MgCrVO4 (Imma), start: r²SCAN by spin-polarised G₀W₀@r2SCAN (with PBEsol+U's spin-orbit coupling added) → splitting of the conduction edge between the spins by G0W0 from r2SCAN with spin-orbit coupling 1.00 eV, margin from the conduction edge up to the lowest empty d level by G0W0 from r2SCAN with spin-orbit coupling 0.00 eV